Simulation summary

tantalum monophosphide (TaP) (I41md, no. 109), temperature: 300; r²SCAN; four-phonon scattering rate of heat-carrying phonons normalized to their total rate at 300 K (Boltzmann equation, r2SCAN functional): 23.7 %; phonon mean-free-path at a normalised accumulated thermal conductivity of 0.5 at 300 K (Peierls–Boltzmann equation, r²SCAN): 582.6 nm
magnesiochromite (magnesium chromite), temperature: 300; r²SCAN; four-phonon scattering rate of heat-carrying phonons normalized to their total rate at 300 K (Boltzmann equation, r2SCAN functional): 4.6 %; phonon mean-free-path at a normalised accumulated thermal conductivity of 0.5 at 300 K (Peierls–Boltzmann equation, r²SCAN): 225.2 nm